Calculations on TlGaSe2 (thallium gallium selenide) (space group I4/mcm, No. 140) with PBEsol yield a cell volume V of 404.5 Å³, a number of formula units Z of 4 and a volume per atom of 25.28 Å³. Calculations on SrZrO3 (strontium zirconium trioxide) (space group Cmcm, No. 63) with r²SCAN yield a cell volume V (Z = 8) of 558.6 Å³. Calculations on ZnAl (space group R-3m, No. 166) with r²SCAN yield a cell volume V (hexagonal axes) of 182.6 Å³ and a number of atoms in the cell of 12. With PET-OMat-S (machine-learned potential), we obtain for In2GaPAs2 (space group Imm2, No. 44) a cell volume V of 317.9 Å³ and a number of formula units Z of 2. With r²SCAN, we obtain for Y2InAlC (space group P4/mmm, No. 123) a cell volume V of 101.5 Å³, a number of atoms in the cell of 5 and a volume per atom of 20.30 Å³. Calculations on NbTaAl (space group Imma, No. 74) with r²SCAN yield a cell volume V of 211.0 Å³, a number of formula units Z of 4 and a volume per atom of 17.58 Å³. Calculations on Pb2CdSe3 (space group Immm, No. 71) with PET-OMat-S (machine-learned potential) yield a cell volume V of 335.1 Å³ and a number of atoms in the cell of 12. With r2SCAN+U, we obtain for RbYMnWO6 (space group P21, No. 4) a cell volume V of 283.2 Å³ and a number of formula units Z of 2. With revTPSS, we obtain for Pt5In (space group P-62m) a cell volume V (6 atoms) of 94.29 Å³. Calculations on AlInGa2O6 (space group R3, No. 146) with MACE-MPA-0 (machine-learned potential) yield a cell volume V (hexagonal axes) of 312.1 Å³ and a number of atoms in the cell of 30. Calculations on Sc2InN3 (space group I4/mmm, No. 139) with PBEsol yield a cell volume V (Z = 2) of 139.6 Å³. Calculations on cubic Laves phase HfMo2 with PBE yield a cell volume V of 433.4 Å³ and a number of atoms in the cell of 24.